Calculated properties

DFT (r2SCAN) predicts that ScHf2N3 (space group C2/m, no. 12) has a formation energy of -2.05 eV/atom.